DFT results

ordered Zr0.5Ti0.5Ag2 [P4/mmm] / r2SCAN meta-GGA / average net Bader charge per Zr atom 1.46 e / average net Bader charge per Ti atom 1.34 e / average net Bader charge per Ag atom -0.70 e
Sr2Zn2Ge [C2/m] / r2SCAN meta-GGA / average net Bader charge per Sr atom 1.33 e / average net Bader charge per Zn atom -0.65 e / average net Bader charge per Ge atom -1.37 e
TaSe2 [Fmm2] / r2SCAN+rVV10 / average net Bader charge per Ta atom 1.64 e / average net Bader charge per Se atom -0.82 e
TiOsSi [Ima2] / r2SCAN meta-GGA / average net Bader charge per Ti atom 1.49 e / average net Bader charge per Os atom -1.39 e / average net Bader charge per Si atom -0.10 e
BiNb4Se8 [Imm2] / r2SCAN meta-GGA / average net Bader charge per Bi atom 1.01 e / average net Bader charge per Nb atom 1.40 e / average net Bader charge per Se atom -0.83 e
Eu2Ge [Pnma] / r2SCAN meta-GGA / average net Bader charge per Eu atom 1.09 e / average net Bader charge per Ge atom -2.18 e
CsGdHgS3 [Cmcm] / r2SCAN+rVV10 / average net Bader charge per Cs atom 0.83 e / average net Bader charge per Gd atom 1.94 e / average net Bader charge per Hg atom 0.39 e / average net Bader charge per S atom -1.05 e
ScPd2Zn2 [C2/m] / r2SCAN meta-GGA / average net Bader charge per Sc atom 1.62 e / average net Bader charge per Pd atom -0.88 e / average net Bader charge per Zn atom 0.07 e
Ni12Sn3Bi [P4/mmm] / r2SCAN meta-GGA / average net Bader charge per Ni atom -0.17 e / average net Bader charge per Sn atom 0.57 e / average net Bader charge per Bi atom 0.32 e
Y2NiRuZn [Imm2] / r2SCAN meta-GGA / average net Bader charge per Y atom 1.54 e / average net Bader charge per Ni atom -1.08 e / average net Bader charge per Ru atom -1.64 e / average net Bader charge per Zn atom -0.37 e
C8H6ClNO4 [P-1] / r2SCAN+rVV10 / average net Bader charge per C atom 0.31 e / average net Bader charge per H atom 0.10 e / average net Bader charge per O atom -0.83 e / average net Bader charge per N atom 0.40 e / average net Bader charge per Cl atom -0.17 e
Ra2NiBr6 [P21/c] / r2SCAN+U+rVV10 / average net Bader charge per Ra atom 1.62 e / average net Bader charge per Ni atom 1.00 e / average net Bader charge per Br atom -0.71 e
ordered Y3IrTe1.5Se0.5 [C2/m] / r2SCAN+rVV10 / average net Bader charge per Y atom 1.73 e / average net Bader charge per Ir atom -2.38 e / average net Bader charge per Te atom -1.38 e / average net Bader charge per Se atom -1.49 e
NaCaUBr6 [P-31c] / r2SCAN+U / average net Bader charge per Na atom 0.90 e / average net Bader charge per Ca atom 1.57 e / average net Bader charge per U atom 2.03 e / average net Bader charge per Br atom -0.75 e
MgRhPtSn [I-4m2] / r2SCAN meta-GGA / average net Bader charge per Mg atom 1.63 e / average net Bader charge per Rh atom -0.86 e / average net Bader charge per Pt atom -1.37 e / average net Bader charge per Sn atom 0.61 e
La2IrGa3 [Cm] / r2SCAN meta-GGA / average net Bader charge per La atom 1.43 e / average net Bader charge per Ir atom -1.65 e / average net Bader charge per Ga atom -0.40 e
Cu3Au3Zn [P63/m] / r2SCAN meta-GGA / average net Bader charge per Cu atom 0.22 e / average net Bader charge per Au atom -0.43 e / average net Bader charge per Zn atom 0.65 e
La2NiGe3 [P6/mmm] / r2SCAN meta-GGA / average net Bader charge per La atom 1.50 e / average net Bader charge per Ni atom -0.59 e / average net Bader charge per Ge atom -0.80 e
Sc3Rh3Ge2As [P-62m] / r2SCAN meta-GGA / average net Bader charge per Sc atom 1.60 e / average net Bader charge per Rh atom -0.78 e / average net Bader charge per Ge atom -1.00 e / average net Bader charge per As atom -0.46 e
Sr2SnSi2 [Cmmm] / r2SCAN meta-GGA / average net Bader charge per Sr atom 1.33 e / average net Bader charge per Sn atom -0.90 e / average net Bader charge per Si atom -0.88 e
Ru3Al2B2 [Cmmm] / r2SCAN meta-GGA / average net Bader charge per Ru atom -1.23 e / average net Bader charge per Al atom 2.13 e / average net Bader charge per B atom -0.28 e
ordered Mg0.2Cd0.8O [I-4] / r2SCAN meta-GGA / average net Bader charge per Mg atom 1.73 e / average net Bader charge per Cd atom 1.19 e / average net Bader charge per O atom -1.30 e
Sr2CuAu [P21/m] / r2SCAN meta-GGA / average net Bader charge per Sr atom 1.29 e / average net Bader charge per Cu atom -0.97 e / average net Bader charge per Au atom -1.60 e
LaRh3Sb [Imma] / r2SCAN meta-GGA / average net Bader charge per La atom 1.48 e / average net Bader charge per Rh atom -0.53 e / average net Bader charge per Sb atom 0.11 e